Computed values

## Zn₂Rh₄Mg₂B (space group I4/mmm)
DFT (r2SCAN) results
N(EF): 0.28 per eV per atom

## ZnInGaSe3S (space group P1)
r²SCAN+rVV10 results
average volume of zinc atoms by Bader partitioning: 14.4 Å³
average volume of indium atoms by Bader partitioning: 20.1 Å³
average volume of gallium atoms by Bader partitioning: 14.0 Å³
average volume of selenium atoms by Bader partitioning: 31.8 Å³
average volume of sulfur atoms by Bader partitioning: 28.9 Å³